Computed values

formula; space group; system; functional; result
trigonal Ba3Mg6Bi5Sb; P-3m1, trigonal; wavelength: 980, thickness: 1000, diameter: 20, bias: 1, gap: HSE06, bands: hse06; a photodiode's simulation (drift-diffusion, with HSE06's gap and carriers and r2SCAN's spectrum); "photodiode bandwidth 7.51 GHz; quantum efficiency at 980 nm 96 %; bandwidth-efficiency product 7.18 GHz; saturation current density 717.1 A/cm²"
monoclinic SiTeS; P21/c, monoclinic; -; a photodiode's simulation (drift-diffusion, with HSE06's gap and AMSET on r2SCAN's bands); "photodiode bandwidth 3.85 GHz; bandwidth-efficiency product 3.85 GHz; saturation current density 142.7 A/cm²; quantum efficiency at 355 nm 100 %"
monoclinic Ba2MgO3; C2/c, monoclinic; -; a photodiode's simulation (drift-diffusion, with HSE06's gap and AMSET on r2SCAN's bands); "photodiode bandwidth 1.41 GHz; bandwidth-efficiency product 1.41 GHz; saturation current density 331.4 A/cm²; quantum efficiency at 213 nm 100 %"